DFT results

Crystal & Space group & System & Functional & Remark & Result \\
\hline
Y$_{4}$Co$_{7}$Si$_{6}$ & Im$\bar{3}$m & - & r2SCAN meta-GGA & - & Curie point 200 K; mean-field critical temperature 242 K; Θ$_{CW}$ 242 K; spin wave (SW) bandwidth W$_{SW}$ 109 meV \\
Ag$_{3}$SbSe$_{4}$ & Pmn2$_{1}$ & - & r2SCAN+rVV10 & - & calculated min. direct gap 0.34 eV; calculated band gap including spin-orbit coupling 0.33 eV \\
(100) NaAlF$_{4}$ surface & Cmcm & NaAlF$_{4}$ termination above NaAlF$_{4}$, from the bulk band edges & HSE06 hybrid DFT & - & valence band maximum below the vacuum level 9.59 eV \\
Zr$_{2}$MoB$_{6}$ & P6/mmm & scandium dopant on a zirconium site, on 1 of 12 sublattice sites & DFT (PBEsol) & - & unit-cell parameter a 5.366 Å; c-axis lattice parameter 3.437 Å; average distance from the impurity site to the 12 nearest atoms 2.475 Å; atomic volume change ΔΩ/Ω$_{0}$ -0.332 % \\
CsW$_{2}$O$_{6}$ & I4$_{1}$/amd & - & r2SCAN+U & - & Cs 5p orbital occupancy per atom 6.0; occupied Cs 5p band center relative to the Fermi level -9.12 eV; W 5d orbital occupancy per atom 3.1; occupied W 5d band center relative to the Fermi level -6.56 eV; O 2p orbital occupancy per atom 4.9; occupied O 2p band center relative to the Fermi level -5.26 eV \\
GaAl$_{6}$P$_{7}$ & R3m & - & HSE06 hybrid DFT & - & calculated E$_{gap}$ 2.23 eV \\
RuAl(110)/Ta-ended ε-Fe2N-type Ta$_{2}$N(10$\bar{1}$1) interface & - & - & r2SCAN+rVV10 & this method failed its lab check & separation work 4.72 J m⁻²; W$_{adh}$ (upper limit 2 × metal surface energy) 4.72 J m⁻²; Young's contact angle 42 ° \\
amorphous Ga$_{14}$Si$_{12}$Se$_{29}$S$_{45}$ (at.%) & - & - & r2SCAN with HSE06's shift & a learned potential made the glass & RI at 1550 nm 2.230 \\